First-principles data

Formula, Symmetry, System, Method, Remark, Result
wurtzite gallium nitride, P63mc, S-F pair (S_N–F_i), HSE, F_i can rearrange into a lower defect, binding energy (positive if they attract) (Fermi level at mid-gap) 0.61 eV; binding energy (positive if they attract) (Fermi level at the conduction band's bottom) 0.61 eV; binding energy (positive if they attract) (between neutral defects) 3.14 eV
HZO (HfZrO4), Pc, "Al-La pair (Al_Zr–La_Hf), modeled as an ordered alloy", PBE0, the host may rearrange around Al_Zr–La_Hf(0), binding energy (positive if they attract) (Al_Zr(0) + La_Hf(0) → Al_Zr–La_Hf(0)) 1.44 eV
rutile germanium dioxide, -, Si-H pair (Si_Ge–H_i), PBE0, -, binding energy (positive if they attract) (Si_Ge(0) + H_i(+1) → Si_Ge–H_i(+1)) 0.14 eV
β-silicon nitride, -, C-C pair (C_N–C_N), HSE, -, binding energy (positive if they attract) (Fermi level at the valence band's top) -0.09 eV; binding energy (positive if they attract) (Fermi level at mid-gap) 0.50 eV; binding energy (positive if they attract) (Fermi level at the conduction band's bottom) -0.52 eV; binding energy (positive if they attract) (between neutral defects) 2.16 eV
o-hafnium oxide, Pca21, Sr-Ti pair (Sr_Hf–Ti_Hf), HSE, -, binding energy (positive if they attract) (Fermi level at mid-gap) 0.30 eV; binding energy (positive if they attract) (Fermi level at the conduction band's bottom) -0.65 eV
ZnTe, F-43m, N on Te's site next to a vacancy of Zn, HSE, N_Te–v_Zn(+2) can rearrange into a lower defect; the host may rearrange around N_Te–v_Zn(+2); N_Te–v_Zn can rearrange into a lower defect, binding energy (positive if they attract) (Fermi level at the valence band's top) 0.63 eV
rhombohedral perovskite lanthanum aluminate, -, vacancy-vacancy pair (V_O–V_O), PBE0, -, binding energy (positive if they attract) (v_O(+2) + v_O(+2) → v_O–v_O(+4)) -0.20 eV; binding energy (positive if they attract) (v_O(+1) + v_O(+1) → v_O–v_O(+2)) 0.06 eV; binding energy (positive if they attract) (v_O(0) + v_O(+1) → v_O–v_O(+1)) 0.32 eV; binding energy (positive if they attract) (v_O(0) + v_O(0) → v_O–v_O(0)) 0.29 eV
diamond (carbon), -, Ge-C pair (Ge_C–C_i), HSE, -, binding energy (positive if they attract) (Fermi level at the valence band's top) 1.23 eV; binding energy (positive if they attract) (Fermi level at mid-gap) 1.38 eV; binding energy (positive if they attract) (between neutral defects) 1.38 eV
β-Ga2O3, C2/m, Si on Ga's site next to a vacancy of O, HSE, Si_Ga–v_O(+3) has rearranged away from the named sites, binding energy (positive if they attract) (Fermi level at the host's own trapped hole's level) -0.53 eV; binding energy (positive if they attract) (Fermi level at mid-gap) -0.53 eV